{"formula": "alpha-NbO2", "sg": "I41/a, No. 88", "xc": "B3LYP", "remark": "of the electrons alone, at long wavelengths", "refraction index": 2.62, "optical birefringence": 0.286}
{"formula": "fluorite EuF2", "expt.": "refractive index = 1.555 (fluorite)", "xc": "B3LYP", "remark": "of the electrons alone, at long wavelengths", "refraction index": 1.55, "optical birefringence": 0.000}
{"formula": "zinc-blende CdTe", "sg": "F-43m", "expt.": "refractive index = 2.67 (infrared)", "xc": "r2SCANh", "remark": "of the electrons alone, at long wavelengths", "refraction index": 2.66, "optical birefringence": 0.000}
{"formula": "Al3 Cl1 Li4 O12 Si3", "sg": "P-43n, No. 218", "xc": "r²SCAN", "refraction index": 1.537}